Computed values

Q: What does r2SCAN+rVV10 with HSE06 band edges give for the interface between Pd (001) and fluorite-structured PbF2 (111)?
A: The electron barrier is 2.84 eV.

Task: estimate the DFT-r2SCAN result for GaAg2CaF8 (No. 10).
Answer: bulk modulus 28 GPa

Q: What does DFT-HSE06 give for Mo2BC (No. 63)?
A: The energy of formation is -0.28 eV/atom.

Q: What does DFT-r2SCAN give for Sn7Cr8La21C12 (No. 160)?
A: The magnetisation is 0.012 T and the spin polarisation at Fermi level is -40 %.

Task: estimate the r2SCAN+rVV10 result for the GeTe (11-20) (R3m)/SrIn2P2 (0001) (P6_3/mmc) interface.
Answer: work of separation 1.24 J/m² and shortest distance across 2.68 Å

Q: What does DFT-r2SCAN give for Al3CoNbSc (No. 186)?
A: The largest atomic moment is 1.20 μB, the magnetisation is 0.36 T, the size of the spin polarisation at Fermi level is 18 % and the lead of parallel spins over the best other order is 24 meV per magnetic atom.

Task: estimate the DFT-r2SCAN result for orthorhombic TiLa2O5.
Answer: computed band gap 3.84 eV

Task: estimate the DFT-r2SCAN result for SnZnSr2O5 (No. 36).
Answer: largest Pockels coefficient 3.40 pm/V, largest n3r 26.8 pm/V and largest n3r over the permittivity along the field 1.94 pm/V

Q: What does r2SCAN+rVV10 give for the interface between Zn (0001) and fluorite-structured CaF2 (110) (remark: this method failed a lab check: a work of adhesion's change between two substrates)?
A: The work of separation is 0.46 J/m², the work of adhesion (at most twice the metal's surface energy) is 0.46 J/m² and the contact angle is 101 degrees.

Q: What does DFT-HSE06 give for GaMg2Si (No. 11)?
A: The computed band gap is 0.00 eV.

Q: What does DFT-r2SCAN give for Ba2EuAs2O8 (No. 166)?
A: The electron density of states mass is 0.27 m_e, the effective density of conduction states at 300 K is 3.4e+18 per cm³, the distance to the next conduction band of its spin is 0.84 eV, the distance to the conduction bottom of the other spin is 0.12 eV, the hole density of states mass is 36 m_e and the effective density of valence states at 300 K is 5.4e+21 per cm³.

Task: estimate the DFT-r2SCAN result for Sr2LiNH2 (101) (No. 62) (top layer SrH, then H).
Answer: filled surface states above valence top 0.11 eV, empty surface states below conduction bottom 0.67 eV and tensile surface stress averaged over directions 0.0 N/m

Q: What does DFT (LDA) give for ordered PbS0.4Se0.6 (No. 166)?
A: The energy of formation is -0.55 eV/atom.

Task: estimate the DFT-r2SCAN result for ordered Hf0.5Ti0.5VGe (No. 107).
Answer: field gradient Vzz (Hf) -10.6 ×10²¹ V/m², field gradient's asymmetry (Hf) 0.00, quadrupole coupling size (Hf) 863 MHz, highest NQR line (Hf) 185 MHz, field gradient Vzz (Ti) -2.60 ×10²¹ V/m² and field gradient's asymmetry (Ti) 0.00

Task: estimate the DFT-r2SCAN result for TaScN2 (No. 166).
Answer: bulk modulus 281 GPa

Task: estimate the DFT-r2SCAN result for WScN3 (No. 11).
Answer: field gradient Vzz (Sc) 4.67 ×10²¹ V/m², field gradient's asymmetry (Sc) 0.71, quadrupole coupling size (Sc) 24.8 MHz, highest NQR line (Sc) 5.03 MHz, field gradient Vzz (W) -15.0 ×10²¹ V/m² and field gradient's asymmetry (W) 0.89

Q: What does DFT-r2SCAN give for SrRbBr3 (No. 63)?
A: The net moment is 0.00 μB/atom.

Task: estimate the r2SCAN+rVV10 result for Rb2CuSbCl6 (Fm-3m).
Answer: distance to the next valence band 0.57 eV

Task: estimate the DFT-r2SCAN result for BaPt(AsO4)2 (P-3).
Answer: energy above hull 26 meV/atom, cohesive energy 4.58 eV/atom, density 6.02 g/cm³ and formation energy with spin-orbit coupling -1.575 eV/atom

Task: estimate the DFT-r2SCAN result for KC2N3 (P21/c).
Answer: energy above hull 0.0 meV/atom, cohesive energy 5.33 eV/atom and density 1.92 g/cm³

Task: estimate the r2SCAN with HSE06 band edges result for the Y(Ba) defect in La3Ba4F17 (No. 1) (site 1a at 0.43 0.84 0.7).
Answer: transition level above valence band (+1/0) 7.10 eV, transition level below conduction band (+1/0) 1.18 eV, transition level above valence band (0/-1) 7.27 eV and transition level below conduction band (0/-1) 1.01 eV

Q: What does DFT-r2SCAN give for Y2ReC2 (Pnma)?
A: The nearest neighbours (Re–C) is 1.91 Å and the nearest neighbours (Y–C) is 2.50 Å.

Q: What does DFT-r2SCAN give for L12 Ni3Ge (No. 221)?
A: The strongest Raman line efficiency is 0 ×10⁻⁹ per cm per sr and the total Raman efficiency is 0 ×10⁻⁹ per cm per sr.

Task: estimate the DFT-r2SCAN result for LuCoTl2 (Pmma) (remark: the magnetic order is undecided).
Answer: largest atomic moment 1.93 μB, magnetisation 0.21 T, size of the spin polarisation at Fermi level 14 % and lead of parallel spins over the best other order 0.0 meV per magnetic atom